DFT results

C₁₂H₈AuN₅O₃ in C2, no. 5; SevenNet-l3i5+D3(BJ) (machine-learned potential); unit cell volume (58 atoms): 621.8 Å³
CuLiS₂ in Pnnm, no. 58; PBEsol; cell volume: 128.0 Å³; number of atoms in the cell: 8
CdAl4As4Se in Cm; PBEsol; cell volume: 475.8 Å³; number of atoms in the cell: 20; volume per atom: 23.79 Å³
RbTe₃Tl₄ in P4/mmm, no. 123; r2SCAN+rVV10; unit-cell volume (Z = 1): 301.8 Å³
rock-salt hafnium nitride in Fm3̄m, no. 225; PBEsol; unit cell volume: 91.22 Å³; number of atoms in the cell: 8
B₂Ba₃Hf₃O₁₂ in P6̄2m, no. 189; r²SCAN; unit cell volume: 285.2 Å³; number of formula units Z: 1; volume per atom: 14.26 Å³
Cu₂GeHgS₃Te in Cm, no. 8; HSE06; volume of the unit cell: 354.9 Å³; number of atoms in the cell: 16
Ag2AlGaTe4 in I-4; PET-OMAD-S (machine-learned potential); volume of the unit cell: 480.3 Å³; number of formula units Z: 2; volume per atom: 30.02 Å³
CdIn₃Mg₂Sc₆ in C2/m, no. 12; r²SCAN; unit cell volume (24 atoms): 535.6 Å³
C15 Fe₂Y; r²SCAN; cell volume: 398.2 Å³; number of formula units Z: 8
MnO in F-43m; r2SCAN+U; unit cell volume: 105.8 Å³; number of atoms in the cell: 8
C₂MoV₂ in R3̄m, no. 166; TPSS; cell volume V (hexagonal axes): 161.0 Å³; number of formula units Z: 3